Computed values

Formula	Symmetry	Method	Result
Cr5S8	C2/m	r²SCAN+rVV10	unit-cell volume 443.0 Å³; number of atoms in the cell 26
MgZnTeSe	R3m	HSE06 hybrid DFT	volume of the unit cell (hexagonal axes, 12 atoms) 334.4 Å³
rock-salt TiC	-	r2SCAN meta-GGA	cell volume V (8 atoms) 81.35 Å³
Y4Al2O	I4/mmm	MACE-MPA-0 (machine-learned potential)	unit cell volume (Z = 2) 339.0 Å³
K4GaTaCl12	R-3m	GGA-PBE	volume of the unit cell (hexagonal axes, 54 atoms) 1577 Å³
K4OI2	I4/mmm	r2SCAN meta-GGA	volume of the conventional unit cell (Z = 2) 486.9 Å³
TaTiSi2	Amm2	r2SCAN meta-GGA	cell volume 119.0 Å³; number of atoms in the cell 8
ZrTaCo3Ni	R3m	BEEF-vdW	cell volume V (hexagonal axes) 240.3 Å³; number of formula units Z 3
Pt2Ni3	Immm	PET-OMat-S (machine-learned potential)	volume of the unit cell 128.6 Å³; number of formula units Z 2
SC16 GaAs	Pa-3	GFN1-xTB (tight binding)	volume of the unit cell 353.2 Å³; number of atoms in the cell 16
C10H24ClGaN2O2	P-1	r²SCAN+rVV10	unit cell volume 677.6 Å³; number of atoms in the cell 80
ErNi10Si2	P4/nmm	GGA-PBE	volume of the unit cell (Z = 2) 308.9 Å³; volume per atom 11.88 Å³
Sc2GaAlN4	C2/m	GGA-PBE	unit-cell volume 165.2 Å³; number of formula units Z 2; volume per atom 10.32 Å³
SrS3	Aea2	r2SCAN meta-GGA	unit cell volume 403.0 Å³; number of formula units Z 4
Cu23ZnAs7PoS32	Cm	HSE06 hybrid DFT	unit-cell volume (Z = 2) 2410 Å³; volume per atom 18.83 Å³
CaNbAsO6	P312	SCAN	cell volume V 112.8 Å³; number of formula units Z 1; volume per atom 12.53 Å³